We ran r2SCAN meta-GGA on AuIn4 (space group Ccce) and found that its C44 is 11.9 GPa, its C55 is 10.3 GPa and its C66 is 11.6 GPa.

When MgIrAs2Se6 (space group Pca21) is calculated with r2SCAN+rVV10, the mass density is 6.54 g/cm³, the E_compound − E_competing phases is 92 meV per atom and the cohesive energy E_c is 3.61 eV atom⁻¹.

When P2Rh3 (space group P-4m2) is calculated with r2SCAN meta-GGA, the Rh 4d PDOS per atom integrated over occupied states is 8.3, the rhodium 4d band centre (filled states only, Fermi level at zero) is -2.78 eV, the P 3p PDOS per atom integrated over occupied states is 3.4 and the phosphorus 3p band centre (filled states only, Fermi level at zero) is -4.97 eV.

We ran r2SCAN meta-GGA on La3AuIn3 (space group C2/m) and found that its Au–In nearest-neighbor distance is 2.81 angstrom, its nearest-neighbour In–In distance is 2.93 angstrom and its La–In nearest-neighbor distance is 3.32 angstrom.

We ran GGA-PBEsol on As2CCsK (space group Cm) (1 + 1 superlattice) and found that its mean electronic dielectric constant ε_∞ is 4.480 and its long-wavelength refractive index n_∞ averaged over polarisation directions is 2.116.

We ran r2SCAN meta-GGA on Mg6SO3Se2 (space group P1) and found that its m_h* (harmonic average over directions) is 1.007 m0, its maximum zone-centre vibrational frequency of the computational cell is 550.0 1/cm and its energy of mixing ΔE_mix (reference states: Mg3S2Se and Mg3O2Se, both in space group Cc) is 43.23 meV per atom.

We ran r2SCAN+rVV10 with HSE06 band edges on Ag(111) bonded to LaAlO3(10−14) (rhombohedral perovskite structure) and found that its Schottky barrier to the conduction band is 1.59 eV.

We ran BEEF-vdW on A15 AlV3 (remark: doubtful) and found that its wavenumber of the lowest-lying optical phonon at the Brillouin zone centre (negative if imaginary) is 77.39 1/cm.

When the Bi(01-12)/single-layer MoSe2 contact is calculated with r2SCAN+rVV10 with HSE06 band edges (remark: this method failed a lab check: a barrier's change between two contacts, against spectra), the Schottky barrier to the conduction band is 0.531 eV and the Schottky barrier to the valence band is 1.274 eV.

We ran r2SCAN+rVV10 with HSE06 band edges on an orthorhombic Bi2GeO5(100)/tetragonal Cu2CdSnS4(001) heterostructure and found that its valence band discontinuity ΔE_v (positive if higher in Bi2GeO5) is -2.84 eV.

We ran HSE06 hybrid DFT on AlF6KRb2 (space group Fm-3m) and found that its calculated energy gap is 8.91 eV.

We ran HSE06 hybrid DFT on AsCuNaO4 (space group P21/c) and found that its calculated energy gap is 3.82 eV.